Simulation summary

crystal & space group & functional & C_abs/V of a small sphere in water (400–700 nm) [μm²/μm³] & C_abs/V of a small sphere in water (700–1350 nm) [μm²/μm³] \\
\hline
Sc6RuGa5 & #65 & r2SCAN & 12 & 3.3 \\
Sr3Ca12Mg & P4/mmm & r2SCAN & 80 & 6.1 \\
TaMoGaC & #164 & r2SCAN & 12 & 4.8 \\
Ca2Ag12Ga5 & #166 & r2SCAN & 20 & 2.5 \\
Rh2In3 & #71 & r2SCAN & 19 & 7.4 \\
HfPd8Zn2 & #12 & r2SCAN & 15 & 4.4 \\
ScVSn & P4/nmm & r2SCAN & 14 & 4.9 \\
Ti6GeTe2 & #189 & r2SCAN & 18 & 4.0 \\
CaLa2InO & #123 & r2SCAN+rVV10 & 23 & 5.8 \\
Ti3RhN & #221 & r2SCAN & 12 & 5.6 \\
ordered CaGa0.2Al0.8Si & #187 & r2SCAN & 13 & 9.5 \\
MgPd4Sn2 & R-3m & r2SCAN & 38 & 2.3 \\
SmRh2B2C & #139 & r2SCAN & 15 & 6.8 \\
VMo7 & #123 & r2SCAN & 9.4 & 3.9 \\
CuAuSn2Se4 & #42 & r2SCAN+rVV10 & 16 & 5.8 \\
Sc2Pd5Cu & #55 & r2SCAN & 8.5 & 2.1 \\
Ba3ScSb2O9 & #164 & r2SCAN & 4.5 & 3.3 \\
WRh4Ir2 & #12 & r2SCAN & 7.3 & 1.9 \\
Ba4Sc3UO12 & #229 & r2SCAN & 2.1 & 2.7 \\
Hf4GaC2Sb & P-6m2 & r2SCAN & 19 & 5.2 \\
Ca2Rh4InSb3 & P-4m2 & r2SCAN & 27 & 6.0 \\
LaMg6Cu2 & P4/mmm & r2SCAN & 13 & 3.2 \\
Ti2IrPt5 & Pbam & r2SCAN & 5.8 & 2.8 \\
Sc6Sb2AsSe3 & C2/m & r2SCAN & 14 & 13 \\
SrCuZnGe2 & #119 & r2SCAN & 12 & 9.3 \\
Ba2Mg4GaGe3 & #115 & r2SCAN & 12 & 8.9 \\
RhSi4P4 & #1 & r2SCAN & 4.2 & 11 \\
Sc3Cu2Zn3 & #189 & r2SCAN & 25 & 5.5 \\
BaSr2Al2Sn2 & Immm & r2SCAN & 12 & 3.9 \\
Mg6ZnIn2 & #189 & r2SCAN & 6.6 & 2.0 \\
Zr2CSb & #166 & r2SCAN & 17 & 6.0 \\
CaLaAl & #194 & r2SCAN & 21 & 4.4 \\